First-principles data

We ran r2SCAN meta-GGA on monoclinic Sc2Pd3Zn4 [No. 12] and found that its absorption of a small sphere in water (400 to 700 nm) is 17 μm²/μm³ and its absorption of a small sphere in water (700 to 1350 nm) is 4.7 μm²/μm³. We ran r2SCAN meta-GGA on TiTe [P63/mmc] and found that its absorption of a small sphere in water (400 to 700 nm) is 16 μm²/μm³ and its absorption of a small sphere in water (700 to 1350 nm) is 8.7 μm²/μm³. We ran r2SCAN meta-GGA on hexagonal Pt2Ge3 [No. 194] and found that its absorption of a small sphere in water (400 to 700 nm) is 13 μm²/μm³ and its absorption of a small sphere in water (700 to 1350 nm) is 4.4 μm²/μm³. We ran r2SCAN meta-GGA on orthorhombic Ca2InGe [No. 38] and found that its absorption of a small sphere in water (400 to 700 nm) is 15 μm²/μm³ and its absorption of a small sphere in water (700 to 1350 nm) is 5.4 μm²/μm³. We ran r2SCAN meta-GGA on orthorhombic Ca2Ni4Ge3 [No. 64] and found that its absorption of a small sphere in water (400 to 700 nm) is 25 μm²/μm³ and its absorption of a small sphere in water (700 to 1350 nm) is 5.9 μm²/μm³. When rhombohedral ScInO [No. 166] is calculated with r2SCAN meta-GGA, the absorption of a small sphere in water (400 to 700 nm) is 17 μm²/μm³ and the absorption of a small sphere in water (700 to 1350 nm) is 4.7 μm²/μm³. We ran r2SCAN meta-GGA on La2Mg4IrAu [Amm2] and found that its absorption of a small sphere in water (400 to 700 nm) is 18 μm²/μm³ and its absorption of a small sphere in water (700 to 1350 nm) is 5.7 μm²/μm³. We ran r2SCAN meta-GGA on La2NiPdGe2 [P-6m2] and found that its absorption of a small sphere in water (400 to 700 nm) is 23 μm²/μm³ and its absorption of a small sphere in water (700 to 1350 nm) is 5.7 μm²/μm³. We ran r2SCAN meta-GGA on cubic Ca2ZnAl [No. 225] and found that its absorption of a small sphere in water (400 to 700 nm) is 22 μm²/μm³ and its absorption of a small sphere in water (700 to 1350 nm) is 9.7 μm²/μm³. When tetragonal Y2MgAu4Al3 [No. 115] is calculated with r2SCAN meta-GGA, the absorption of a small sphere in water (400 to 700 nm) is 26 μm²/μm³ and the absorption of a small sphere in water (700 to 1350 nm) is 4.9 μm²/μm³. When orthorhombic Ba2PtGe [No. 38] is calculated with r2SCAN meta-GGA, the absorption of a small sphere in water (400 to 700 nm) is 16 μm²/μm³ and the absorption of a small sphere in water (700 to 1350 nm) is 6.6 μm²/μm³. When Au5Sn2Sb2 [C2/m] is calculated with r2SCAN+rVV10, the absorption of a small sphere in water (400 to 700 nm) is 13 μm²/μm³ and the absorption of a small sphere in water (700 to 1350 nm) is 4.4 μm²/μm³. We ran r2SCAN meta-GGA on monoclinic Ta5Mo2 [No. 12] and found that its absorption of a small sphere in water (400 to 700 nm) is 12 μm²/μm³ and its absorption of a small sphere in water (700 to 1350 nm) is 4.8 μm²/μm³. We ran r2SCAN meta-GGA on orthorhombic ZrTa14Nb [No. 65] and found that its absorption of a small sphere in water (400 to 700 nm) is 20 μm²/μm³ and its absorption of a small sphere in water (700 to 1350 nm) is 3.2 μm²/μm³. When monoclinic SrIrAl11 [No. 12] is calculated with r2SCAN meta-GGA, the absorption of a small sphere in water (400 to 700 nm) is 8.9 μm²/μm³ and the absorption of a small sphere in water (700 to 1350 nm) is 2.5 μm²/μm³. When monoclinic Ge2IrTe2Se2 [No. 12] is calculated with r2SCAN+rVV10, the absorption of a small sphere in water (400 to 700 nm) is 9.5 μm²/μm³ and the absorption of a small sphere in water (700 to 1350 nm) is 7.0 μm²/μm³. When orthorhombic La2Pd3Si [No. 25] is calculated with r2SCAN meta-GGA, the absorption of a small sphere in water (400 to 700 nm) is 19 μm²/μm³ and the absorption of a small sphere in water (700 to 1350 nm) is 5.8 μm²/μm³. We ran r2SCAN meta-GGA on monoclinic Sr2AuGaN [No. 11] and found that its absorption of a small sphere in water (400 to 700 nm) is 25 μm²/μm³ and its absorption of a small sphere in water (700 to 1350 nm) is 11 μm²/μm³. We ran r2SCAN+rVV10 on tetragonal Y5GaTe4 [No. 87] and found that its absorption of a small sphere in water (400 to 700 nm) is 18 μm²/μm³ and its absorption of a small sphere in water (700 to 1350 nm) is 11 μm²/μm³. We ran r2SCAN meta-GGA on tetragonal Ta2NbAl [No. 123] and found that its absorption of a small sphere in water (400 to 700 nm) is 11 μm²/μm³ and its absorption of a small sphere in water (700 to 1350 nm) is 3.7 μm²/μm³. When hexagonal CaGa2Sb2 [No. 194] is calculated with r2SCAN+rVV10, the absorption of a small sphere in water (400 to 700 nm) is 5.5 μm²/μm³ and the absorption of a small sphere in water (700 to 1350 nm) is 0.68 μm²/μm³. When orthorhombic Ca3Mg2Zn9 [No. 71] is calculated with r2SCAN meta-GGA, the absorption of a small sphere in water (400 to 700 nm) is 15 μm²/μm³ and the absorption of a small sphere in water (700 to 1350 nm) is 3.5 μm²/μm³. When La6FeNiIn2 [I4mm] is calculated with r2SCAN meta-GGA, the absorption of a small sphere in water (400 to 700 nm) is 18 μm²/μm³ and the absorption of a small sphere in water (700 to 1350 nm) is 6.1 μm²/μm³. When orthorhombic Fe2CoNi3 [No. 65] is calculated with r2SCAN meta-GGA, the absorption of a small sphere in water (400 to 700 nm) is 12 μm²/μm³ and the absorption of a small sphere in water (700 to 1350 nm) is 5.0 μm²/μm³. When tetragonal Ca2IrIn8 [No. 123] is calculated with r2SCAN meta-GGA, the absorption of a small sphere in water (400 to 700 nm) is 15 μm²/μm³ and the absorption of a small sphere in water (700 to 1350 nm) is 3.0 μm²/μm³. When orthorhombic Pd3BiAs [No. 71] is calculated with r2SCAN meta-GGA, the absorption of a small sphere in water (400 to 700 nm) is 18 μm²/μm³ and the absorption of a small sphere in water (700 to 1350 nm) is 4.5 μm²/μm³. When tetragonal CuMg2GeSe4 [No. 121] is calculated with r2SCAN+rVV10, the absorption of a small sphere in water (400 to 700 nm) is 7.6 μm²/μm³ and the absorption of a small sphere in water (700 to 1350 nm) is 5.9 μm²/μm³. When AuRhSnSe3 [Cmcm] is calculated with r2SCAN meta-GGA, the absorption of a small sphere in water (400 to 700 nm) is 13 μm²/μm³ and the absorption of a small sphere in water (700 to 1350 nm) is 4.6 μm²/μm³. When Nb3WMo8 [Immm] is calculated with r2SCAN meta-GGA, the absorption of a small sphere in water (400 to 700 nm) is 9.8 μm²/μm³ and the absorption of a small sphere in water (700 to 1350 nm) is 3.9 μm²/μm³. We ran r2SCAN meta-GGA on orthorhombic YO [No. 70] and found that its absorption of a small sphere in water (400 to 700 nm) is 33 μm²/μm³ and its absorption of a small sphere in water (700 to 1350 nm) is 11 μm²/μm³. We ran r2SCAN meta-GGA on La5YS6 [C2/m] and found that its absorption of a small sphere in water (400 to 700 nm) is 50 μm²/μm³ and its absorption of a small sphere in water (700 to 1350 nm) is 8.9 μm²/μm³. When Nb4Mo11B20 [Immm] is calculated with r2SCAN meta-GGA, the absorption of a small sphere in water (400 to 700 nm) is 17 μm²/μm³ and the absorption of a small sphere in water (700 to 1350 nm) is 3.0 μm²/μm³.